DFT results

Task: estimate the Stillinger-Weber (force field) result for tetragonal ordered Cd0.25Hg0.75Te (I-42m, tetragonal).
Answer: cell volume V 540.3 Å³, number of atoms in the cell 16 and volume per atom 33.77 Å³

Q: What does SevenNet-0 (machine-learned potential) give for hexagonal La5Zn3 (P63/mcm, hexagonal)?
A: The cell volume V is 483.2 Å³ and the number of atoms in the cell is 16.

Q: What does r²SCAN+rVV10 give for monoclinic FrCuHfSe3 (P21/m, monoclinic)?
A: The cell volume V is 331.9 Å³ and the number of formula units Z is 2.

Task: estimate the DFT (r2SCAN) result for cubic BiPtS (P213, cubic).
Answer: cell volume V (12 atoms) 256.4 Å³